Calculated properties

SnP2Se6 (Fdd2) | r2SCAN+rVV10 | cell volume V (72 atoms) 2065 Å³ | volume per atom 28.68 Å³